{"compound": "(113)-oriented Mg2Pt4Si surface", "space_group": "P4/mmm", "method": "DFT (r2SCAN)", "surface formation energy [J/m²]": 1.54}
{"compound": "KLi3Fe(C2O4)3", "space_group": "C2/c", "method": "r2SCAN+U", "44 component of the elastic stiffness tensor in Voigt notation [GPa]": 10.4, "55 component of the elastic stiffness tensor in Voigt notation [GPa]": 9.4, "66 component of the elastic stiffness tensor in Voigt notation [GPa]": 6.3, "15 component of the elastic stiffness tensor in Voigt notation [GPa]": 0.6, "25 component of the elastic stiffness tensor in Voigt notation [GPa]": 0.3, "35 component of the elastic stiffness tensor in Voigt notation [GPa]": 1.4}